formula, symmetry, case, functional, remark, result
trigonal NaScTe2, P-3m1, -, GGA-PBEsol, -, lowest optical phonon at the zone centre (negative if imaginary) 93.32 cm⁻¹
rhombohedral CsTlIn2I8, R-3, -, r²SCAN+rVV10, -, "band centre from the valence band top (filled shells, In 5s) -5.74 eV; electrons per atom (filled shells, In 5p) 1.6; electrons per atom (filled shells, I 5p) 5.3; band centre from the valence band top (filled shells, I 5p) -1.29 eV"
tetragonal ordered Hf0.5Ti0.5In, P4/mmm, -, r²SCAN, -, calculated band gap with spin-orbit coupling 0.00 eV
triclinic Ba4Sr2Y3Sb3O18, P1, -, r²SCAN, -, electron density of states mass 0.45 m_e; effective density of conduction states at 300 K 7.6e+18 per cm³; distance to the next conduction band 0.23 eV; hole mass 2.8 m_e; hole density of states mass 8.6 m_e; effective density of valence states at 300 K 6.3e+20 per cm³
orthorhombic TaTiGe, Fmmm, -, GGA-PBEsol, -, "density of states within about 0.2 eV of the Fermi level 0.624 states/eV per atom; shear modulus (Hill average) 112.1 GPa; Young's modulus (Hill average) 277.8 GPa; Drude plasma energy (mean over directions) 3.713 eV; resistivity times mean free path, ρλ (mean over directions) 13.59 10⁻¹⁶ Ω m²; Poisson's ratio (Hill average) 0.239"
Cd2Si2AsP3, C2, "P vacancy, site 4c at 0.25 0.24 0.3, in the growth that favours it most", r²SCAN with HSE06 band edges, further charges may be stable, formation energy with Fermi level in mid gap 2.34 eV
monoclinic CaMo2O2(PO4)2, C2/c, -, r²SCAN+U, -, field gradient Vzz (Ca) 1.27 ×10²¹ V/m²; field gradient's asymmetry (Ca) 0.70; quadrupole coupling size (Ca) 1.25 MHz; highest NQR line (Ca) 0.254 MHz; field gradient Vzz (P) -1.06 ×10²¹ V/m²; field gradient's asymmetry (P) 0.95
hexagonal GaTe, P6_3/mmc, -, r²SCAN+rVV10, -, nearest neighbours (Ga–Ga) 2.43 Å; nearest neighbours (Ga–Te) 2.66 Å
tetragonal Nb4Co, I4/m, -, HSE06, -, density of states within about 0.2 eV of the Fermi level 0.539 states/eV per atom; shear modulus (Hill average) 50.94 GPa; Young's modulus (Hill average) 140.5 GPa; elastic constant C11 279.4 GPa; elastic constant C12 162.5 GPa; elastic constant C13 137.8 GPa
rhombohedral Zr6Fe7, R-3m, -, r²SCAN, -, magnetic moment 0.00 μB per atom
tetragonal MgAuCu2, I4/mmm, "palladium substitutional on gold (Pd_{Au}), 11.1% Pd substitution", r²SCAN, -, lattice constant a 3.843 Å; lattice constant c 7.743 Å; mean distance from the doped site to its 12 nearest neighbours 2.697 Å; change in volume per atom -0.484 %
Sb4Se4BrCl3, P3m1, -2.4% uniaxial strain along [1-100], rVV10, without LO-TO splitting, highest zone-center phonon 211 cm⁻¹